orthorhombic Li3Ba in Pmmm, No. 47
functional: GGA-PBEsol
remark: without LO-TO splitting
top zone-centre optical mode: 296 1/cm

cubic CdCoTb4 in F-43m, No. 216
functional: r2SCAN+DMFT at 600 K with a fixed double counting, paramagnetic
remark: 4f levels left out; 4f moments left out
DMFT bandgap Eg in the PM phase: 0.0 eV
DMFT mass enhancement: 1.03
DMFT electronic specific heat coefficient per formula unit: 9.4 mJ/(mol K²)
maximum DMFT instantaneous local moment √⟨m_z²⟩: 1.37 μ_B
maximum single-axis long-lived local moment of the paramagnetic phase from DMFT: 0.04 μ_B

hexagonal HgRb6Se4 in P6_3mc, No. 186, (11-20) facet, terminated by Rb over RbSe
functional: r2SCAN+rVV10
outward shift δz of outer Rb atoms with respect to mid-slab: -0.05 Å

tetragonal Pt2Hf2Ca in I4/mmm, No. 139
functional: r²SCAN
ħω_p (intraband, unscreened): 3.00 eV
unscreened plasma energy (minimum over polarisation directions): 2.76 eV
energy of the lowest-lying plasmon: 10.43 eV
quasi-static Q_LSPR (−ε1/ε2) at 633 nm: 0.16
opaque-surface solar absorptance α_sol: 50 %
daylight transmittance of a 10 nm film: 40 %

MgZnSe2 in P3m1, -3% uniaxial strain along [0001]
functional: HSE
theoretical smallest valence-to-conduction band gap at the same k-point: 2.662 eV

hexagonal TlK in P6_3/mmc, No. 194, holes
functional: r2SCAN+SOC
remark: The undoped crystal's own electrons and holes change the coefficient by 10 μV/K or more up to 10²⁰ per cm³ at 300 K, up to 10²⁰ at 600 K and up to 10²⁰ at 900 K, and the second set's often at heavier doping and lower temperature too. Those values, of which some even have their sign reversed, hang on the overlap, and on giving electrons and holes the same relaxation time. r2SCAN can close a real gap
thermoelectric power at 600 K and a carrier density of 1e+18 cm⁻³: 11 uV/K
thermoelectric power at 600 K and a carrier density of 1e+19 cm⁻³: 22 uV/K
thermoelectric power at 600 K and a carrier density of 1e+20 cm⁻³: 98 uV/K
thermoelectric power at 600 K and a carrier density of 1e+21 cm⁻³: 79 uV/K

orthorhombic Ag2SrSiS4 in I222, No. 23, (001) facet
functional: r²SCAN
surface formation energy: 0.41 J m⁻²

rhombohedral SnZnAs2 in R3m, No. 160, at T = 600 K
functional: r2SCAN+rVV10
lattice thermal conductivity: 6.6 W/mK
lattice contribution to thermal conductivity in the isotopically pure limit: 6.7 W/mK
polycrystalline lattice thermal conductivity (100 nm grain size): 3.7 W/mK
phonon thermal diffusivity Dph: 4.0 mm²/s
CV/V: 1.64 MJ/(m³ K)
heat-capacity-weighted anharmonic phonon linewidth as a percentage of frequency: 2.7

orthorhombic PdNi2Rb2S4 in Fmmm, No. 69
functional: r²SCAN
me*[010]: 0.69 mₑ
electron m* (∥ c): 1.5 mₑ
a-axis electron effective mass: 3.7 mₑ

CdI2-type CoBr2
functional: r2SCAN+U+rVV10
Co RMS displacement per axis at 0 K: 0.050 Å
Br RMS displacement per axis at 0 K: 0.046 Å

monoclinic Cu3MgP2 in C2/m, No. 12
functional: r²SCAN
interband contribution to ε2 at 3 eV: 15
interband contribution to ε2 at 5 eV: 8.9

trigonal SnSr2Cs3Br9 in P-3m1, No. 164, 119Sn Mössbauer spectrum
functional: r2SCAN+rVV10
Sn Mössbauer shift δ (w.r.t. CaSnO3 or SnO2): 4.29 mm/s
quadrupolar splitting for Sn: -0.01 mm/s
tin electric field gradient (Vzz): 0.125 ×10²¹ V/m²
asymmetry parameter of the electric field gradient at Sn: 0.00

V5Se4 in I4/m, +0.75% biaxial strain in the (001) plane
functional: r²SCAN
unit cell dimension a: 9.343 Å
lattice constant c: 3.321 Å
mass density: 6.537 g/cm³
mean nearest-neighbour (NN) spacing: 2.495 Å
distance from vanadium to the closest atom in its first coordination shell: 2.476 Å
longest V–neighbour distance in the first coordination sphere: 2.677 Å

Sr2ZnIrO6 in I4/m
functional: r²SCAN
net magnetic moment μ: 0.00 μ_B/atom

alpha-GaGeTe
functional: r2SCAN+rVV10
modulus of elasticity in shear: 23 GPa
Young's modulus: 56 GPa

tetragonal Be2ReTa2 in P4/mbm, No. 127
functional: r²SCAN
tantalum 5d occupation number per atom: 3.8
normalized first moment of the occupied Ta 5d projected density of states about EF: -2.32 eV
rhenium 5d occupation number per atom: 5.8
normalized first moment of the occupied Re 5d projected density of states about EF: -2.49 eV

cubic CdNaCs2F6 in Fm-3m, No. 225
functional: r²SCAN
ħω_p (intraband, unscreened): 0.68 eV
energy of the lowest-lying plasmon: 0.56 eV
transparency bandwidth above the plasmon resonance: 0.21 eV
opaque-surface solar absorptance α_sol: 87 %
daylight transmittance of a 10 nm film: 77 %
mean ε2 over 800–2500 nm (interband only, no Drude term): 1.3

Tl2TcI2Cl4 in C2/m
functional: r2SCAN+rVV10
net magnetic moment μ: 0.00 μ_B/atom

monoclinic ZnNbI4 in C2/m, No. 12, with the lattice vectors of NbCdI4
functional: rVV10
remark: without LO-TO splitting
top zone-centre optical mode: 196 1/cm

trigonal Sn2Al2Sr in P-3m1, No. 164
functional: r²SCAN
density of states at the Fermi level with spin-orbit coupling: 0.14 per eV per atom

WMoSe2S2 in P3m1
functional: r2SCAN+rVV10
sulfur 3p occupation number per atom: 4.3
sulfur 3p band centre (filled states only, valence band top at zero): -4.22 eV

Ca4ZnO5 in I4, electrons
functional: r2SCAN+SOC
maximum S²σ/τ at room temperature: 2.7 ×10¹⁰ W/(m K² s)
maximum S²σ/τ at 600 K: 7.3 ×10¹⁰ W/(m K² s)
maximum S²σ/τ at 900 K: 13 ×10¹⁰ W/(m K² s)

tetragonal RuWNbTa in P4mm, No. 99
functional: LDA+SOC
electronic density of states near the Fermi level (within about 0.2 eV): 0.496 states/eV per atom
average electron speed at the Fermi level: 3.389 10⁵ m/s

tetragonal PdSr2H4 in I4/mmm, No. 139
functional: LDA
atomic volume: 13.7 Å³ per atom

cubic HfNpK2O6 in Fm-3m, No. 225
functional: r2SCAN shifted to the HSE06 gap
lowest photon energy with direct absorption coefficient α_dir ≥ 10 μm⁻¹: 4.33 eV
direct optical absorption coefficient α at λ = 589 nm: 0.00 per μm
ideal PCE at 0.5 μm absorber thickness (direct transitions only): 0.0 %

monoclinic TmSm2Na3S6 in C2/m, No. 12
functional: r²SCAN
remark: 4f levels left out
hull distance: 4 meV per atom
mass density: 4.38 g/cm³

triclinic C6H6BBrO2 in P-1, No. 2
functional: r2SCAN+rVV10
density-of-states mass of conduction electrons: 6.5 mₑ
300 K effective density of conduction-band states NC: 4.1e+20 cm^-3
energy of the next conduction band above the lowest one: 0.01 eV
mh*: 4.4 mₑ
hole DOS effective mass: 7.9 mₑ
VB effective density of states at room temperature: 5.6e+20 cm^-3

rhombohedral GeNb3P6O24 in R3, No. 146
functional: r²SCAN
elastic modulus c11: 139 GPa
elastic modulus c12: 20.2 GPa
elastic modulus c13: 49.3 GPa
elastic modulus c33: 70.8 GPa
elastic modulus c44: 53.0 GPa
elastic modulus c14: -9.1 GPa

Ti4Fe in I4/mmm
functional: r2SCAN+SOC
local orbital moment on Fe for spin quantisation along the c axis: 0.002 μ_B
Fe orbital moment for magnetization along [110]: -0.001 μ_B

trigonal Zn2SrP2 in P-3m1, No. 164
functional: GGA-PBEsol
orientationally averaged effective hole mass (harmonic average): 0.208 mₑ

tetragonal Ga3Fe in P4_2/mnm, No. 136, germanium on the gallium site (Ge(Ga)), Wyckoff position 8j (0.34, 0.34, 0.26), chemical potential limit giving the lowest defect formation energy
functional: r2SCAN with HSE06 band edges
formation energy (charge +1, Fermi level at VBM): -0.45 eV
formation energy (charge 0, Fermi level at VBM): 0.40 eV

P-3m1 Ta2C(01-11) on Pnma Ni2Si(100)
functional: r2SCAN+rVV10
work of separation: 3.99 J m⁻²
shortest distance across the interface: 1.83 Å
work function difference (Ta2C minus Ni2Si): -0.0156 eV